| Formula | Symmetry | Method | Result |
|---|---|---|---|
| monoclinic Na₂Ga₂OSe₃ | C2 | r2SCAN meta-GGA | cell volume V 356.6 Å³; number of atoms in the cell 16; volume per atom 22.29 Å³ |
| monoclinic CaCO₃ | P2₁/m | r2SCAN meta-GGA | cell volume V (10 atoms) 116.0 Å³ |
| rhombohedral PbSnO₃ | R-3 | DFT (PBEsol) | cell volume V (hexagonal axes, 30 atoms) 494.3 Å³; volume per atom 16.48 Å³ |
| TaNbO5 | Pmn21 | DFT (PBEsol) | cell volume V 193.7 Å³; number of atoms in the cell 14 |
| orthorhombic Cs₂In₂As₂O₇ | Imm2 | r2SCAN meta-GGA | cell volume V (26 atoms) 593.3 Å³ |
| orthorhombic HgZn₄S₃Se₂ | Imm2 | r2SCAN meta-GGA | cell volume V 439.6 Å³; number of atoms in the cell 20 |
| orthorhombic PuSi | Pnma | MACE-MPA-0 (machine-learned potential) | cell volume V 175.3 Å³; number of atoms in the cell 8 |
| cubic Ti₆PdSb | Pm-3 | rSCAN | cell volume V 133.8 Å³; number of formula units Z 1 |
| tetragonal AgAu₅Cd₂ | I4/mmm | r2SCAN meta-GGA | cell volume V 288.0 Å³; number of atoms in the cell 16; volume per atom 18.00 Å³ |
| hexagonal DyFeCo₄ | P-6m2 | DFT (PBEsol) | cell volume V (Z = 1) 78.84 Å³; volume per atom 13.14 Å³ |
| monoclinic Ca₂Ir₂ZnSn₃ | Cm | r2SCAN meta-GGA | cell volume V (16 atoms) 345.0 Å³ |
| orthorhombic MnFeO₂(OH)₂ | Fdd2 | r2SCAN meta-GGA | cell volume V 526.1 Å³; number of formula units Z 8 |